Simulation summary

According to HSE06 with spin-orbit coupling, BeSiP2 (space group I-42d) has an n-side electron DOS mass of 0.91 m₀ and a theoretical offset of the lowest direct gap above the band gap of 0.00 eV.